With r²SCAN, we obtain for ordered Ta0.25Nb0.75As0.5P0.5 (space group C2) ((001) biaxial strain, ε = +4.5%) a longest P–neighbour distance in the first coordination sphere of 2.694 Å and a strain perpendicular to the (001) plane of -1.837 %.

Calculations on InGa4AlP6 (space group Pmm2) (+2% uniaxial strain along [001]) with HSE06 yield a longest P–neighbour distance in the first coordination sphere of 2.525 Å and an average strain perpendicular to the loading direction of -0.594 %.